r²SCAN with HSE06 band edges predicts that a vacancy on the N sublattice in ZrBaN2 (P4/nmm) (site 2c at 0.25 0.25 0.68, in the growth that favours it most) (remark: further charges may be stable) has a formation energy at the VBM for charge state +2 of -2.01 eV, a formation energy at the VBM for charge state +1 of -0.83 eV and a formation energy at the VBM for charge state 0 of 1.23 eV.